First-principles data

[GGA-PBEsol] AuCu3-type YSn3: mean linear thermal expansion coefficient at 300 K = 18.85 10⁻⁶/K, mean Grüneisen parameter at 300 K = 2.237, heat capacity at constant pressure at 300 K = 103.28 J/(mol K), entropy at 298.15 K = 193.00 J/(mol K)
[GGA-PBEsol] Mg2RhAu [#123]: mean linear thermal expansion coefficient at 300 K = 13.54 10⁻⁶/K, mean Grüneisen parameter at 300 K = 1.905, heat capacity at constant pressure at 300 K = 95.08 J/(mol K), entropy at 298.15 K = 130.60 J/(mol K)